Compound	Space group	Theory	Remark	Result
Tl₂Hg₃O₄	C2/c	r2SCAN+rVV10	-	cell volume V 681.8 Å³; number of formula units Z 4; volume per atom 18.94 Å³
Zr3TaSi4	Pm	r2SCAN	-	conventional cell volume (Z = 1) 135.5 Å³
Mg₂Zn₃Sn₂	R3m	r2SCAN+rVV10	-	unit cell volume (hexagonal axes) 426.3 Å³; number of atoms in the cell 21
Ca₄BiTe₂Br	I4/mmm	r2SCAN	-	unit cell volume (16 atoms) 516.9 Å³
Zr₃Se₅	R3̄m	r2SCAN+rVV10	-	volume of the conventional unit cell (hexagonal axes, Z = 3) 589.7 Å³
CoPd5	R32	MEAM (force field)	-	unit cell volume (hexagonal axes) 251.2 Å³; number of formula units Z 3; volume per atom 13.95 Å³
LaZn2GaAl	Imm2	PET-MAD-S 1.6 (machine-learned potential)	-	unit cell volume 193.9 Å³; number of atoms in the cell 10
NdIr₂B₂	Fddd	r2SCAN	-	cell volume V 600.8 Å³; number of formula units Z 8
C₁₆H₁₄IN₃S₂	P1	r2SCAN+D3(BJ)	-	conventional cell volume (36 atoms) 402.6 Å³
Li₂MnGa	F4̄3m	r2SCAN	-	unit cell volume 238.9 Å³; number of atoms in the cell 16
Ti₃NbSi₈	Cm	PBE	-	unit cell volume 348.5 Å³; number of formula units Z 2; volume per atom 14.52 Å³
RhAl3	P-6m2	MACE-MPA-0 (machine-learned potential)	-	unit cell volume 60.02 Å³; number of formula units Z 1
In₂Al₃N₃P₂	R3m	SevenNet-0 (machine-learned potential)	doubtful: it relaxed to a cell whose proportions differ from the given one's by over 8%	unit-cell volume (hexagonal axes, 30 atoms) 475.6 Å³
LiCu₅Al₆Si₁₁P₂₀Se₄	P1	HSE06	-	unit cell volume (Z = 1) 904.3 Å³; volume per atom 19.24 Å³
La₇Al	Fm3̄m	r2SCAN	-	volume of the unit cell (32 atoms) 1061 Å³
ZrTiNbN₃	C2/c	r2SCAN	-	unit-cell volume (24 atoms) 258.9 Å³